Calculated properties

Q: What does r²SCAN+rVV10 give for C9H10BrNO (space group Cc)?
A: The conventional cell volume is 893.2 Å³ and the number of atoms in the cell is 88.

Task: estimate the PBEsol result for N2 Ti1 Zr2 (space group C2/m, #12).
Answer: unit cell volume (Z = 4) 264.3 Å³

Task: estimate the r2SCAN result for Pb2CdTeO6 (space group C2/c).
Answer: volume of the conventional unit cell (40 atoms) 564.8 Å³

Q: What does HSE06 give for Al1 Au1 Sc1 (space group P6̄2c, #190)?
A: The cell volume V is 332.7 Å³ and the number of formula units Z is 6.

Q: What does r2SCAN give for C2 N1 O1 Zr4 (space group Cmmm, #65)?
A: The unit cell volume is 200.9 Å³ and the number of formula units Z is 2.

Task: estimate the r2SCAN result for In4PSb3 (space group Pmm2).
Answer: volume of the conventional unit cell 261.1 Å³ and number of formula units Z 1

Q: What does r²SCAN0+SOC give for Cl3 Cs1 Li2 (space group Immm, #71)?
A: The unit cell volume (Z = 2) is 289.0 Å³.

Task: estimate the r2SCAN result for Ag1 La1 O12 Ru4 (space group C2/m, #12).
Answer: unit cell volume (36 atoms) 469.1 Å³